DFT results

Compound; Theory; Remark; Work function of the parted electrode [eV]; Unrelaxed work of separation [J/m²]
CuPb on amorphous Al2O3; DFT-r2SCAN; a learned potential made the glass; 3.939; 0.217